DFT results

| compound | space group | case | theory | electronic heat capacity coefficient γ [mJ/(mol K²)] |
|---|---|---|---|---|
| CuNiLaSi2 | - | (100)-oriented slab, thickness ≈ 8 Å, indices referred to the ordered cell, Zn substituted for the outermost Cu | PBEsol+DMFT | 6.410 |
| InCo3Sc2 | P63/mmc, No. 194 | - | PBEsol+DMFT | 30.846 |
| AgZrNb | I4mm, No. 107 | - | PBEsol+DMFT | 5.472 |
| TiFe2Si | Fm-3m | (110) surface, 8.0 Å film | PBEsol+DMFT | 14.004 |
| RhZnTe | F-43m, No. 216 | - | PBEsol+DMFT | 3.417 |
| Pt3Co | Pm-3m, No. 221 | - | PBEsol+DMFT | 75.80 |
| GaNi5Si | P4/mmm, No. 123 | - | PBEsol+DMFT | 13.937 |
| GaPd2La | R-3m, No. 166 | - | PBEsol+DMFT | 5.128 |